Computed values

r2SCAN gives the (100) surface of Nb5Sn (space group Cmmm) (6.9 Å film) a nearest-neighbor distance averaged over all atoms of 2.821 angstrom, a slab thickness between the outermost nuclei of 4.760 angstrom and a minimum distance between any two atoms of 2.776 angstrom.

PBEsol gives tetragonal Mn3Co4Pt (space group P-4m2, no. 115) (applied [100]–[001] shear of +1.5%) (remark: doubtful) a nearest-neighbor distance averaged over all atoms of 2.448 angstrom, a distance from platinum to the closest atom in its first coordination shell of 2.528 angstrom and a d_max from Pt to its first coordination shell of 2.626 angstrom.

PBEsol gives the (11-20) surface plane of trigonal UCu2As2 (space group P-3m1, no. 164) (slab thickness = 8.0 Å) a nearest-neighbor distance averaged over all atoms of 2.458 angstrom, a slab thickness between the outermost nuclei of 6.291 angstrom and a minimum distance between any two atoms of 2.340 angstrom.